Compound	Symmetry	Case	Method	Mean absolute μ$_{spin}$(Co) in atomic spheres (4f moments not included) [Bohr magnetons]
DyCo₀.₅Ru₀.₅Si	Pnma, #62	disordered solid solution	r²SCAN	0.77